Computed values

[PBE] CrN₄Zr₃ in Pm-3m, No. 221 (remark: another spin order may be lower): total magnetic moment = 3.23 μB/formula unit
[r²SCAN+rVV10] CrRhS3 in R-3: total magnetic moment = 0.00 μB/formula unit
[PW91] N₂RuZr in P4/mmm, No. 123: total magnetic moment = 0.46 μB/formula unit
[AM05] Hf2VWMn4 in R-3m: total magnetic moment = 0.01 μB/formula unit
[r²SCAN+U] Li2CaNiF6 in R3: total magnetic moment = 2.0 μB/formula unit
[r2SCAN] GaTeY in P-3m1, No. 164: total magnetic moment = 0.00 μB/formula unit
[r²SCAN+rVV10] Ag2ZnCoTeO6 in C2 (remark: another spin order may be lower): total magnetic moment = 3.00 μB/formula unit
[r²SCAN+U] grattarolaite (Fe₃O₇P) in R3m, No. 160: total magnetic moment = 0.00 μB/formula unit
[optB88-vdW+SOC] B₂FeRe in Amm2, No. 38 (remark: another spin order may be lower): total magnetic moment = 1.52 μB/formula unit
[HSEsol] CdNa₂S₄Si in I-4, No. 82: total magnetic moment = 0.00 μB/formula unit
[r²SCAN+rVV10] Fe₂NiPt in I4/mmm, No. 139: total magnetic moment = 7.05 μB/formula unit
[r2SCAN] As₂Na₄O₃Si₂ in R32, No. 155: total magnetic moment = 0.00 μB/formula unit
[r²SCAN+rVV10] BiBr₂Cl in C2/m, No. 12: total magnetic moment = 0.00 μB/formula unit
[r2SCAN] B2 CoSi: total magnetic moment = 0.92 μB/formula unit
[r2SCAN] Ba₇O₃₂PbSr₈ in P1, No. 1: total magnetic moment = 0.00 μB/formula unit
[PBE] BaB4O7 in C2: total magnetic moment = 0.00 μB/formula unit
[r²SCAN+U] PbVO3 in Imma: total magnetic moment = 0.00 μB/formula unit
[r²SCAN+rVV10] Zr4Cu2O in Fd-3m: total magnetic moment = 1.21 μB/formula unit
[PBE] Ba₂Cr₂CuP₄ in Ibam, No. 72: total magnetic moment = 0.00 μB/formula unit
[PBE+U] GdReO4Cl in P-1 (remark: another spin order may be lower): total magnetic moment = 8.00 μB/formula unit
[r2SCAN] F₂FeO₆V₃ in Amm2, No. 38 (remark: another spin order may be lower): total magnetic moment = 8.83 μB/formula unit
[r2SCAN] Ir₃Rh in P-6m2, No. 187: total magnetic moment = 0.00 μB/formula unit
[HISS] Ga₂MnNiSr in C2, No. 5 (remark: another spin order may be lower): total magnetic moment = 3.76 μB/formula unit
[r²SCAN+rVV10] CaHMnN in P4/nmm, No. 129: total magnetic moment = 0.00 μB/formula unit
[r2SCAN] BeTe in F-43m, No. 216: total magnetic moment = 0.00 μB/formula unit
[HSE06] Al₃LiNa₂P₄ in P-4m2, No. 115: total magnetic moment = 0.00 μB/formula unit
[PBE] BeCuEuSi₂ in P4/nmm, No. 129: total magnetic moment = 0.00 μB/formula unit
[r2SCAN] Cu₉Ga₂Zn₇ in P-31m, No. 162: total magnetic moment = 0.00 μB/formula unit
[r2SCAN] NbO₃Sc in Imm2, No. 44: total magnetic moment = 0.00 μB/formula unit
[r²SCAN+rVV10] GaNa₂Pt in P6₃/mmc, No. 194: total magnetic moment = 0.00 μB/formula unit
[r²SCAN+rVV10] KMo₃O₉ in C2/m, No. 12: total magnetic moment = 0.00 μB/formula unit
[r2SCAN] CMgSc₂ in R-3m, No. 166: total magnetic moment = 0.00 μB/formula unit